Computed values

Calculations on Mg2Cd2HgSeTe4 (space group Cm) (-3% biaxial strain in the (010) plane, other dimensions held) with DFT (PBEsol) (remark: without LO-TO splitting) yield a maximum zone-center phonon frequency (no LO-TO splitting) of 307 cm⁻¹.
With PET-MAD-S 1.6 (machine-learned potential), we obtain for IrSbSe (space group Pmn21) (remark: without LO-TO splitting) a maximum zone-center phonon frequency (no LO-TO splitting) of 233 cm⁻¹.
With DFT (r2SCAN), we obtain for WTaSi2C4 (space group P3m1) (remark: without LO-TO splitting) a maximum zone-center phonon frequency (no LO-TO splitting) of 832 cm⁻¹.
With DFT (PBEsol), we obtain for delafossite ScCuO2 (space group R-3m) (remark: without LO-TO splitting) a maximum zone-center phonon frequency (no LO-TO splitting) of 693 cm⁻¹.
Calculations on triclinic ordered Sn2Si2H3Cl5 (space group P-1) with rVV10 (remark: without LO-TO splitting) yield a maximum zone-center phonon frequency (no LO-TO splitting) of 1850 cm⁻¹.
With DFT (r2SCAN), we obtain for cubic Sn3As4 (space group P-43m) (remark: without LO-TO splitting) a maximum zone-center phonon frequency (no LO-TO splitting) of 224 cm⁻¹.
With MACE-MPA-0 (machine-learned potential), we obtain for tetragonal Hf4CuZn (space group P4/mmm) (remark: without LO-TO splitting) a maximum zone-center phonon frequency (no LO-TO splitting) of 153 cm⁻¹.
With r2SCAN+U, we obtain for monoclinic Fe(TeO3)F (space group P21/c) (remark: without LO-TO splitting) a maximum zone-center phonon frequency (no LO-TO splitting) of 775 cm⁻¹.